Calculated properties

crystal, symmetry, case, functional, remark, result
AgCu2TaSe4, P-42m, -, r2SCAN+rVV10, -, silver 4d occupation number per atom 9.8; barycentre of the filled part of the Ag 4d band referenced to the valence band edge Ev -4.01 eV; copper 3d occupation number per atom 9.7; barycentre of the filled part of the Cu 3d band referenced to the valence band edge Ev -2.28 eV; tantalum 5d occupation number per atom 4.0; selenium 4p occupation number per atom 4.6
CaBiVO5, P21/c, -, r²SCAN, -, Bi NQCC (absolute value) 683 MHz; highest-frequency Bi NQR line 113 MHz; Vzz at the V nucleus 1.88 ×10²¹ V/m²; EFG asymmetry parameter η at the V site 0.86; V NQCC (absolute value) 2.36 MHz; highest-frequency V NQR line 0.467 MHz
SrMoO3, "P4/mmm, #123", -, r2SCAN+U, -, pressure dependence ∂νi/∂P of the highest-frequency vibration 8.3 cm-1/GPa; mode Grüneisen parameter γ(ω_max) 2.28; minimum Grüneisen coefficient of vibrational modes with wavenumbers of at least 50 cm-1 0.63; B 181 GPa
AgAuBr2F3, P-1, -, r²SCAN, -, Vzz at the Ag nucleus -11.3 ×10²¹ V/m²; EFG asymmetry parameter η at the Ag site 0.30; Vzz at the Br nucleus 48.8 ×10²¹ V/m²; EFG asymmetry parameter η at the Br site 0.85; Br NQCC (absolute value) 364 MHz; highest-frequency Br NQR line 203 MHz
Ba(N3)2, "P2_1/m, #11", hydrogen in an interstitial position, r2SCAN with HSE06 band edges, -, (+/0) donor level above the valence band 2.14 eV; donor ionization energy (+/0) 2.95 eV; acceptor ionization energy (0/−) 3.38 eV; (0/−) acceptor level below the conduction band 1.71 eV
MnPdO4, "C2/m, #12", "(100) slab, terminated by 2 O over MnPd", r2SCAN+U+rVV10, -, site-projected magnetic moment of the outermost Mn atoms 2.72 Bohr magnetons
Ni2Fe3AlO8, "Imma, #74", -, r²SCAN, -, mass per unit volume 5.18 g/cm³; energy relative to the most stable decomposition products 31 meV/atom; cohesive energy (E_coh) 5.38 eV/atom
Fe5Pd, "P4/mmm, #123", -, r²SCAN, -, total magnetic moment per atom 2.4 μB/atom
ZrN2I4, "P-1, #2", -, r2SCAN+rVV10, -, E_f -0.7 eV/atom
MgHg4S5, "I-4m2, #119", holes, r2SCAN + SOC, "The undoped crystal's own electrons and holes change the coefficient by 10 μV/K or more up to 10¹⁹ per cm³ at 600 K and up to 10¹⁹ at 900 K, and the second set's often at heavier doping and lower temperature too. Those values, of which some even have their sign reversed, hang on the gap, and on giving electrons and holes the same relaxation time. r2SCAN usually makes a gap too narrow", Seebeck coefficient S at T = 900 K and doping concentration 1e+18 cm⁻³ -160 uV/K; Seebeck coefficient S at T = 900 K and doping concentration 1e+19 cm⁻³ 118 uV/K; Seebeck coefficient S at T = 900 K and doping concentration 1e+20 cm⁻³ 302 uV/K; Seebeck coefficient S at T = 900 K and doping concentration 1e+21 cm⁻³ 136 uV/K
La2S3, Pnma, interstitial H, r2SCAN+rVV10 with HSE06 band edges, -, (+/−) transition level above the valence band 1.37 eV; (+/−) transition level below the conduction band 0.35 eV
Cu2InAlS3Se, "P1, #1", -, GGA-PBEsol, doubtful, mean electronic dielectric constant ε∞ 8.927; long-wavelength index of refraction (isotropic average) 2.988
KTlSe2, "I4/mcm, #140", "neutral neon in an interstitial position, 32 atoms/cell", r2SCAN-L, -, calculated largest Eg near the Fermi energy 1.193 eV; calculated E_gap (HOMO-LUMO) 1.193 eV
K3V(PO4)2, P-3m1, -, r2SCAN+U, -, calculated VBM–CBM gap 1.4 eV
Ca3CoGa3, C2/m, -, r²SCAN, -, total magnetic moment per atom 0.0 μB/atom
AuBi2, "Pa-3, #205", -, r2SCAN+rVV10, -, unscreened Drude ħω_p 4.93 eV; energy of the lowest-lying plasmon 10.43 eV; −ε1/ε2 at 633 nm 0.55; solar absorptivity of the opaque material 31 %; luminous transmittance T_lum for a 10 nm thin film 17 %; average interband ε₂ between 800 and 2500 nm 53